Zn2Ge2AsP3 in C2 was studied in GGA-PBE, where its cell volume V (16 atoms) equals 339.1 Å³.
La2Ni3CuSb4 in P-4m2 was studied in r2SCAN meta-GGA, where its cell volume V (10 atoms) equals 205.3 Å³.
Within PET-MAD-S 1.6 (machine-learned potential), Li2AuSb in F-43m is found to have a cell volume V of 280.5 Å³ and a number of formula units Z of 4.
V4HfCN4 in R3m was studied in GFN1-xTB (tight binding) (remark: doubtful: it relaxed to a cell whose proportions differ from the given one's by over 8%), where its cell volume V (hexagonal axes) equals 259.7 Å³ and its number of atoms in the cell equals 30.
NaCa2BiO5 in Immm was studied in MACE-MPA-0 (machine-learned potential), where its cell volume V equals 284.0 Å³, its number of atoms in the cell equals 18 and its volume per atom equals 15.78 Å³.
Within GGA-PBEsol, GeSb2SeTe3 in Imm2 is found to have a cell volume V of 421.2 Å³, a number of formula units Z of 2 and a volume per atom of 30.09 Å³.
Within PET-OMAD-S (machine-learned potential), Ba2Hf2SiCl5 in Immm is found to have a cell volume V of 505.7 Å³ and a number of formula units Z of 2.
Within GGA-PBE, BC2N in P2221 is found to have a cell volume V (Z = 2) of 47.39 Å³.
SnGeO4 in P2_1/c was studied in PET-OMat-S (machine-learned potential), where its cell volume V equals 133.6 Å³ and its number of formula units Z equals 2.
Within r²SCANh, Pb4Y3F17 in R-3 is found to have a cell volume V (hexagonal axes) of 1994 Å³ and a number of atoms in the cell of 144.
Within GGA-PBE, WIr in P4/mmm is found to have a cell volume V (2 atoms) of 30.30 Å³.
In2AgZn in Fm-3m was studied in r2SCAN meta-GGA, where its cell volume V equals 335.2 Å³, its number of atoms in the cell equals 16 and its volume per atom equals 20.95 Å³.
Mn3FeIr12 in Im-3m was studied in SevenNet-0 (machine-learned potential), where its cell volume V (Z = 2) equals 444.8 Å³ and its volume per atom equals 13.90 Å³.
Within PBEsol+SOC, θ-tantalum nitride in P-6m2 is found to have a cell volume V (2 atoms) of 21.33 Å³ and a volume per atom of 10.66 Å³.
Within GGA-PBE, CsLuSeTe in Pmm2 is found to have a cell volume V of 188.1 Å³, a number of atoms in the cell of 4 and a volume per atom of 47.03 Å³.
Within r2SCAN meta-GGA, SrCa2Ga2Si2 in Immm is found to have a cell volume V (14 atoms) of 343.8 Å³ and a volume per atom of 24.56 Å³.
Within GGA-PBE, Si3P4 in I-43d is found to have a cell volume V (28 atoms) of 527.3 Å³ and a volume per atom of 18.83 Å³.
Within GGA-PBE, TiTaAl2 in Pmmm is found to have a cell volume V (4 atoms) of 65.91 Å³.
Fe2CoPt6 in Fmmm was studied in r2SCAN meta-GGA, where its cell volume V equals 514.4 Å³ and its number of formula units Z equals 4.
Cd2GeSiP4 in I-4 was studied in WC, where its cell volume V equals 346.7 Å³ and its number of formula units Z equals 2.
CaNi2 in P6/mmm was studied in r2SCAN meta-GGA, where its cell volume V equals 53.16 Å³ and its number of formula units Z equals 1.
Cu2Al2SeTe3 in C2 was studied in CAM-B3LYP, where its cell volume V equals 423.3 Å³, its number of formula units Z equals 2 and its volume per atom equals 26.46 Å³.
HfNbN2 in Pmmn was studied in PET-OMat-S (machine-learned potential), where its cell volume V (8 atoms) equals 90.22 Å³.
Rb2Y3BO4N2 in R-3m was studied in r2SCAN meta-GGA, where its cell volume V (hexagonal axes) equals 580.0 Å³ and its number of formula units Z equals 3.
SrPtZn in Pnma was studied in r2SCAN meta-GGA, where its cell volume V (12 atoms) equals 261.0 Å³ and its volume per atom equals 21.75 Å³.
Within vdW-DF-C09, Ba3Sc4O9 in R-3 is found to have a cell volume V (hexagonal axes, 48 atoms) of 680.0 Å³ and a volume per atom of 14.17 Å³.
BaPtTe in P6_3/mmc was studied in r2SCAN meta-GGA, where its cell volume V (6 atoms) equals 175.2 Å³ and its volume per atom equals 29.20 Å³.
Within r2SCAN meta-GGA, lithium barium phosphate in P31c is found to have a cell volume V of 197.1 Å³ and a number of atoms in the cell of 14.
cubic CsPbBr3 in Pm-3m was studied in MACE-MPA-0 (machine-learned potential), where its cell volume V equals 217.4 Å³, its number of atoms in the cell equals 5 and its volume per atom equals 43.48 Å³.
face-centered cubic cobalt was studied in GGA-PBE, where its cell volume V (4 atoms) equals 43.65 Å³ and its volume per atom equals 10.91 Å³.
Ta2Nb3Au in Cmmm was studied in SevenNet-l3i5 (machine-learned potential), where its cell volume V (12 atoms) equals 219.4 Å³ and its volume per atom equals 18.29 Å³.
Ag4GeSb3 in Pm-3m was studied in PET-OMat-S (machine-learned potential), where its cell volume V equals 187.1 Å³ and its number of formula units Z equals 1.